r2SCAN+U gives Fe5O8 (space group Pmna) a formation energy of -1.56 eV per atom.
PET-OMAD-S (machine-learned potential) gives a Pd dopant on an Ir site (Pd_Ir) in hexagonal Hf₂IrAl₃ (space group P6₃/mmc) (1 out of 6) a substitution energy of 0.35 eV.
r2SCAN gives tetragonal La₂RuIr₃P₄ (space group P4̄m2) a resistivity times mean free path along worst axis of 52.4 ×10⁻¹⁶ Ω m².
r2SCAN gives monoclinic Zr₂Pt₄Zn₃ (space group C2/m) a permittivity at 633 nm (ε1) of -0.22 and a permittivity at 633 nm (ε2) of 24.
r2SCAN predicts that the hexagonal Hf₅AgBi₃ (101̄0) surface (space group P6₃/mcm) has a work function of 4.10 eV.
r2SCAN gives trigonal Sr₃InTi₂O₉ (space group P3̄m1) a quadrupole coupling size (Ti) of 2.79 MHz and a highest NQR line (Ti) of 0.598 MHz.
r2SCAN gives cubic YOF (space group F4̄3m) an electron Frohlich coupling of 4.63, an electron polaron binding of 337 meV, an electron polaron mass of 6.9 m_e and a mean longitudinal polar phonon of 68 meV.
r2SCAN with spin–orbit coupling gives CsNaP3 (space group Fmmm) a valence spin splitting of 0.00 meV, a valence spin splitting coefficient α of 0.00 eV Å, a conduction spin splitting of 0.00 meV and a conduction spin splitting coefficient α of 0.00 eV Å.
rMS-RPBEl predicts that tetragonal K₂ZrTaN₆ (space group P4/mmm) (P4/mmm ordering, 67% unlike pairs) (remark: doubtful: it includes the strain energy of another functional's geometry) has an energy relative to the Fm-3m order of 11.53 meV/atom.
r2SCAN and HSE06 gives monoclinic Eu₂(CN₂)Cl₂ (space group C2/m) a strongest infrared line of 2024 cm-1, a strongest infrared line's intensity of 4037 km/mol, a total infrared intensity of 5158 km/mol and a highest polar longitudinal frequency of 2112 cm-1.
ωB97X gives tetragonal AgAlS₂ (space group P4̄m2) (keeping the AgAlSe₂ lattice) a calculated smallest direct gap of 6.892 eV. Measurements on unstrained AgAlS2 (chalcopyrite, I-42d) find a band gap of 3.13 eV.
r2SCAN+rVV10 gives Sr4N2AtBr (space group R-3m) a mean Bader charge (Sr) of 1.42 e, a mean Bader charge (N) of -2.01 e, a mean Bader charge (At) of -0.79 e and a mean Bader charge (Br) of -0.85 e.